Simulation summary

Task: estimate the mTASK result for Al3N4Y (R3m).
Answer: theoretical band gap 4.34 eV

Task: estimate the HSE06 result for CoFe5Ni2Pd2 (P4/mmm) (+2% biaxial strain parallel to (001)) (remark: doubtful: it relaxed to a cell whose proportions differ from the given one's by over 8%).
Answer: net moment 2.15 μB per atom

Q: What does r²SCAN give for D023 hafnium trialuminide?
A: The plasma energy is 4.7 eV, the root mean square Fermi speed is 0.73 ×10⁶ m/s, the states of both spins at Fermi level is 0.26 per eV per atom, the electron phonon coupling lambda is 0.23, the transport electron phonon coupling is 0.23 and the phonon energy below which half of the transport coupling lies is 26 meV.

Q: What does HSE06 give for Cu3HfMnZn (R3m) (remark: not the ground state)?
A: The theoretical band gap is 0.00 eV.